Within revPBE, Co2Ge2La (I4/mmm) is found to have a volume of the unit cell (Z = 2) of 177.6 Å³.
SrPd2In (Pmma) was studied in PET-MAD-S 1.6 (machine-learned potential), where its volume of the unit cell (Z = 2) equals 182.6 Å³ and its volume per atom equals 22.82 Å³.